At the DFT (r2SCAN) level, Mo₇Si (Pm-3) shows a shear modulus G of 97 GPa and an elastic modulus of 258 GPa.
At the DFT (r2SCAN) level, Pt₄HgTe₃ (R-3m) shows a shear modulus G of 11 GPa and an elastic modulus of 31 GPa.
According to DFT (r2SCAN), SnGe₂Si (I-42d) has a shear modulus G of 49 GPa and an elastic modulus of 118 GPa.
According to DFT (r2SCAN), Li6Nb4Mn5H30 (I-4) has a shear modulus G of 67 GPa and an elastic modulus of 164 GPa.
According to DFT (r2SCAN), Sc2MnAg (P4/mmm) has a shear modulus G of 33.2 GPa, an elastic modulus of 86.6 GPa, a Poisson's ratio ν of 0.30, a mass per unit volume of 5.34 g/cc, a bulk modulus B of 74.0 GPa and an A^U of 0.76.
At the DFT (r2SCAN) level, HfCoCu (Cmcm) shows a shear modulus G of 63.3 GPa, an elastic modulus of 170 GPa, a Poisson's ratio ν of 0.34, a mass per unit volume of 11.8 g/cc, a bulk modulus B of 176 GPa and an A^U of 0.49.
At the DFT (r2SCAN) level, GaCdSc₆C₂ (Fm-3m) shows a shear modulus G of 72 GPa and an elastic modulus of 176 GPa.
According to r²SCAN+rVV10, HgMgTe₂ (I-42d) has a shear modulus G of 13 GPa and an elastic modulus of 35 GPa.
At the DFT (r2SCAN) level, Ti₄H₉ (I4/mmm) shows a shear modulus G of 26 GPa and an elastic modulus of 74 GPa.
According to r²SCAN+rVV10, SnBa₃N (P6₃/mmc) has a shear modulus G of 9.4 GPa, an elastic modulus of 25.2 GPa, a Poisson's ratio ν of 0.34, a mass per unit volume of 5.37 g/cc, a bulk modulus B of 25.5 GPa and an A^U of 4.5.
According to DFT (r2SCAN), Ir3Pt (P4/mmm) has a shear modulus G of 180 GPa, an elastic modulus of 460 GPa, a Poisson's ratio ν of 0.28, a mass per unit volume of 22.1 g/cc, a bulk modulus B of 346 GPa and an A^U of 0.12.
At the r²SCAN+U level, Mo₂W₃AlO₁₂ (Cmmm) shows a shear modulus G of 93 GPa and an elastic modulus of 247 GPa.
According to DFT (r2SCAN), Sn₄O₉P₂ (P2₁/c) has a shear modulus G of 17.5 GPa, an elastic modulus of 40.2 GPa, a Poisson's ratio ν of 0.15, a mass per unit volume of 4.63 g/cc, a bulk modulus B of 17.1 GPa and an A^U of 1.1.
At the r²SCAN+U level, LiCoSO₅H (P2₁/c) shows a shear modulus G of 33.9 GPa, an elastic modulus of 85.4 GPa, a Poisson's ratio ν of 0.26, a mass per unit volume of 3.31 g/cc, a bulk modulus B of 54.5 GPa and an A^U of 0.69.
At the DFT (r2SCAN) level, Ga₂Ni₃Tm (P6/mmm) shows a shear modulus G of 70.6 GPa, an elastic modulus of 182 GPa, a Poisson's ratio ν of 0.29, a mass per unit volume of 9.33 g/cc, a bulk modulus B of 143 GPa and an A^U of 0.05.
At the DFT (r2SCAN) level, PdRh₃La₂As₄ (P-4m2) shows a shear modulus G of 44.6 GPa, an elastic modulus of 120 GPa, a Poisson's ratio ν of 0.35, a mass per unit volume of 8.73 g/cc, a bulk modulus B of 134 GPa and an A^U of 0.56.